First-principles data

crystal & symmetry & method & remark & energy of mixing from Ca and Ag in the Fm-3m structure [meV/atom] \\
\hline
AgCa$_3$ & #221 & r2SCAN & doubtful: it includes the strain energy of another functional's geometry & -2.128 \\